With r2SCAN, we obtain for CaAgTe2 (C2) a volume of the conventional unit cell (Z = 40) of 4926 Å³ and a volume per atom of 30.79 Å³.
Calculations on Ba2Ca6Ir (Fm-3m) with r2SCAN yield a unit cell volume (36 atoms) of 1563 Å³.
Calculations on SrAl2ZrO6 (R32) with PBE yield a unit cell volume (hexagonal axes) of 316.4 Å³, a number of formula units Z of 3 and a volume per atom of 10.55 Å³.
With MACE-MPA-0 (machine-learned potential), we obtain for WP (Fm-3m) a cell volume of 121.3 Å³, a number of formula units Z of 4 and a volume per atom of 15.16 Å³.
Calculations on NbPtSe4 (P2/m) with rVV10 yield a unit cell volume of 139.7 Å³, a number of atoms in the cell of 6 and a volume per atom of 23.28 Å³.
Calculations on CsRbInGa2 (I4/mmm) with r2SCAN yield a volume of the conventional unit cell (Z = 4) of 683.6 Å³.
Calculations on Ga5AlN6 (Cm) with PBEsol yield a cell volume of 269.0 Å³ and a number of atoms in the cell of 24.
With PBEsol, we obtain for B2 MgAg a conventional cell volume of 35.40 Å³, a number of atoms in the cell of 2 and a volume per atom of 17.70 Å³.